First-principles data

## GaInAu₂Ca [P4/nmm]
r²SCAN results
Ga 4s electron count per atom (filled states): 1.4
mean energy of the filled gallium 4s states measured from the Fermi level: -6.47 eV
Ga 4p electron count per atom (filled states): 2.5
mean energy of the filled gallium 4p states measured from the Fermi level: -3.28 eV

## In₉Pt₄Sc₁₁ [Cmmm]
r²SCAN results
Sc 3d electron count per atom (filled states): 1.8
mean energy of the filled scandium 3d states measured from the Fermi level: -2.08 eV
Pt 5d electron count per atom (filled states): 8.9
mean energy of the filled platinum 5d states measured from the Fermi level: -3.92 eV
In 5s electron count per atom (filled states): 1.2
mean energy of the filled indium 5s states measured from the Fermi level: -6.06 eV

## InTiHf₂B [P4/mmm]
r²SCAN results
In 5p electron count per atom (filled states): 2.6
mean energy of the filled indium 5p states measured from the Fermi level: -2.31 eV
B 2p electron count per atom (filled states): 2.7
mean energy of the filled boron 2p states measured from the Fermi level: -2.67 eV

## ZnH4C4O4 [C2/c]
r²SCAN results
O 2p electron count per atom (filled states): 4.8
DOS-weighted average of E − E_VBM over occupied O 2p states: -2.91 eV